According to DFT (r2SCAN), monoclinic Tl₄UO₂(CO₃)₃ (No. 15) has a U 5f electron count per atom (filled states) of 2.5, a normalized first moment of the occupied U 5f projected density of states about the VBM of -2.07 eV, a C 2p electron count per atom (filled states) of 1.4, a normalized first moment of the occupied C 2p projected density of states about the VBM of -5.88 eV, an O 2p electron count per atom (filled states) of 4.6 and a normalized first moment of the occupied O 2p projected density of states about the VBM of -3.02 eV.
At the DFT (r2SCAN) level, the 119Sn Mössbauer spectrum of SrMg2InSn2 (P-3m1) shows a Sn IS vs. CaSnO₃ or SnO₂ of 2.12 mm/s and a QS(Sn) of 0.04 mm/s.
According to DFT (r2SCAN), tetragonal La₂Pd₄Ge₃P (No. 115) has an ε″ (interband, 3 eV) of 7.7 and an ε″ (interband, 5 eV) of 7.6.
According to mTASK, orthorhombic ordered K₀.₇₅Na₀.₂₅Cl (No. 65) has a directionally averaged hole effective mass (harmonic mean) of 2.478 m_0.
At the r2SCAN + SOC level, holes in α-quartz SiO2 (P3221) shows a Seebeck coefficient S at T = 900 K and doping concentration 1e+18 cm⁻³ of 882 μV K⁻¹, a Seebeck coefficient S at T = 900 K and doping concentration 1e+19 cm⁻³ of 684 μV K⁻¹, a Seebeck coefficient S at T = 900 K and doping concentration 1e+20 cm⁻³ of 486 μV K⁻¹ and a Seebeck coefficient S at T = 900 K and doping concentration 1e+21 cm⁻³ of 286 μV K⁻¹.
At the DFT (r2SCAN) level, BaBe(PO4)F (Cc) (at 600 K) shows a frequency ω at which the normalized cumulative κL of 100 nm grains reaches 50% of 82 cm^-1 and a frequency ω at which the normalized cumulative κL of 100 nm grains reaches 90% of 555 cm^-1.
According to DFT (r2SCAN), Ta/InP(001) has an interfacial energy per unit area (γ_int) of -0.63 J m-2.
According to DFT (r2SCAN), Ni7Pt5 (C2/m) has a mean atomic volume of 12.8 Å3/atom.
At the DFT (r2SCAN) level, NbCoNi2 (P4/mmm) shows an enthalpy of formation of -0.16 eV atom⁻¹.
At the DFT (r2SCAN) level, monoclinic Sr₄AgIn (No. 11) shows an enthalpy of formation of -0.25 eV atom⁻¹.
According to r2SCAN+U, trigonal RbCr(SO₄)₂ (No. 147) has a 300 K effective density of valence-band states NV of 1.3e+21 cm^-3, an energy offset ΔE to the next same-spin valence band of 0.16 eV and a ΔE to VB top of opposite spin of 0.72 eV.
At the DFT (r2SCAN) level, trigonal RbInSiO₄ (No. 159) shows a mean atomic volume of 17.2 Å3/atom.
At the r2SCAN+rVV10 level, the (110) face of monoclinic Cd₃Al₂Si₃P₈ (No. 7) shows a surface formation energy of 0.85 J m-2.
At the r2SCAN+rVV10 level, rhombohedral Rb₄CaCl₆ (No. 167) shows a shortest Ca–Cl distance of 2.73 Å and a shortest Rb–Cl distance of 3.21 Å.
According to r2SCAN+rVV10, monoclinic Tl₃CeBi₂S₆ (No. 12) has a mean Bader basin volume V_Bader of Tl of 30.0 Å3, a mean Bader basin volume V_Bader of Ce of 20.5 Å3, a mean Bader basin volume V_Bader of Bi of 22.1 Å3 and a mean Bader basin volume V_Bader of S of 28.6 Å3.
According to DFT (r2SCAN), orthorhombic BaNiUS₃ (No. 63) has a calculated bandgap energy of 0.27 eV.
At the DFT (r2SCAN) level, KCdAs (P4/nmm) shows an enthalpy of formation of -0.56 eV atom⁻¹.
At the r2SCAN+rVV10 with HSE06 band edges level, F on Te's site in HgZn3Te4 (Pmn21) (site 2a at 0 0.82 0.86) (remark: further charges may be stable) shows an E(1+/1-) - E_VBM of 0.62 eV and an E_CBM - E(1+/1-) of 1.02 eV.
At the RPA level, defect stannite HgIn₂Te₄ (structure from r2SCAN with the rVV10 vdW correction) shows a bulk modulus K of 31 GPa. Experimentally, it has a bulk modulus of 29.9 GPa (defect stannite, single crystal, 77 K or room temperature, ultrasonic pulse superposition).
At the r2SCAN+rVV10 level, monoclinic NdYBr₅ (No. 11) shows an electron effective mass along b of 0.85 m_0, an electron effective mass in a direction tilted 2 degrees from the a axis of 2.2 m_0 and an electron m* at 2° relative to the a–b plane normal of 10 m_0.
According to r2SCAN+U, Li4CuP6O18 (P1) has a spin splitting between the valence band edges of 0.01 eV and an opposite-spin CBM relative to the overall CBM of 3.48 eV.
At the hybrid DFT (HSE06) level, Sr10Mg5W3Mo2O30 (I4/m) shows a calculated band gap including spin-orbit coupling of 3.65 eV.
At the r2SCAN+rVV10 level, rhombohedral RbLaNb₆Cl₁₈ (No. 146) shows a Rb 4p electron count per atom (filled states) of 6.0, a normalized first moment of the occupied Rb 4p projected density of states about the VBM of -11.20 eV, a La 5d electron count per atom (filled states) of 1.5, a La 4f electron count per atom (filled states) of 0.2, a normalized first moment of the occupied La 4f projected density of states about the VBM of -3.31 eV and a Nb 4d electron count per atom (filled states) of 3.8.
At the r2SCAN+rVV10 level, the Ag(111)/SnSe monolayer contact shows a work of adhesion W_adh for rigid separation of 0.865 J m-2, an interlayer distance of 2.73 Å, a work function Φ of the contact of 4.53 eV and a vacuum level (VL) shift due to the added sheet of -0.396 eV.